Calculated properties

- Cu₂MgTiS₄ (I4̄2m), F substituting for S: r²SCAN with HSE06 band edges (remark: further charges may be stable) transition level above valence band (+1/0) 1.57 eV, transition level below conduction band (+1/0) 0.38 eV
- Fe2Ni3Rh (Cmmm): r2SCAN colour CIELAB (L*) 85, colour CIELAB (a*) -1, colour CIELAB (b*) 1, colour CIELAB (C*) 1
- ZnGeO3 (Pnma), P substituting for O (4-fold site), 1 in 24: LDA net spin moment of the cell 1 μB, largest spin moment on one atom 0.606 μB
- NaPtO₃ (R3̄): r2SCAN formation energy -0.95 eV/atom
- CsCl-type SmZn: r2SCAN (remark: metallic, and in good metals electrons carry most of the heat) longitudinal sound speed 3.53 km/s, transverse sound speed 1.93 km/s, mean sound speed 2.15 km/s, Debye temperature 223 K, minimum lattice thermal conductivity 0.50 W/(m K)
- CuTiPSe₅ (P1̄), As substituting for Se, site 2i at 0.09 0.08 0.29: r²SCAN+rVV10 with HSE06 band edges (remark: further charges may be stable) unpaired electrons (charge +1) 0.00, unpaired electrons (charge 0) 1
- ordered LiTa₀.₂₅Nb₀.₇₅O₃ (R3), Hf substituting for Ta: the study of a defect (r²SCAN, along one configuration coordinate) width of the defect's emission band at half its height, at 300 K 0.71 eV, defect's Huang-Rhys factor 23.4
- D023 hafnium trialuminide: r2SCAN density 6.37 g/cm³, energy above competing phases -54 meV/atom, states at Fermi level 0.27 per eV per atom; vs measured: density = 6.31 g/cm³ (X-ray)